Computed values

With HSE06, we obtain for Ga4SbAs3 (P-43m) a B (HSE06) of 66 GPa, a shear modulus (HSE06) of 44 GPa and an E (HSE06) of 107 GPa.